Sn₄SSe₂Te (Pm, monoclinic) by r²SCAN+rVV10 -> unit-cell volume 224.6 Å³, number of formula units Z 1
NiGaB₂O₆ (P1̄, triclinic) by r²SCAN+U -> unit-cell volume (Z = 1) 84.90 Å³
BaSrHfSnO6 (F-43m) by DFT (PBE) -> unit-cell volume 573.2 Å³, number of formula units Z 4
ZnRh₂Cd (Fm3̄m, cubic) by DFT (PBEsol) -> unit-cell volume 233.8 Å³, number of formula units Z 4